Computed values

| Formula | Space group | Functional | Line resistivity at 8 nm linewidth and 300 K (square cross-section) [uOhm cm] |
|---|---|---|---|
| cubic Ti<sub>6</sub>GaSb | Pm-3 | DFT-PBEsol | 110.4 |